compound, symmetry, functional, result
intermetallic NaFe2Pd6, "C2/m, #12", r²SCAN, density 9.55 g/cm³; cohesive energy 3.98 eV/atom; states at Fermi level 0.546 per eV per atom
CsTbS2 (cesium terbium sulfide), "C2/c, #15", r²SCAN, density 4.06 g/cm³